Calculations on InAlPAs [P3m1] with PET-OMat-S (machine-learned potential) yield a cell volume of 99.65 Å³ and a number of atoms in the cell of 4. Calculations on AlInGaBAs4 [Pm] with vdW-DF-C09 yield a cell volume of 176.0 Å³ and a number of atoms in the cell of 8. With DFT-r2SCAN, we obtain for ordered Ta0.25Nb0.75VO5 [Pm] a cell volume of 461.4 Å³ and a number of atoms in the cell of 28. Calculations on rock salt strontium sulfide with MACE-MPA-0 (machine-learned potential) yield a cell volume of 222.6 Å³ and a number of atoms in the cell of 8.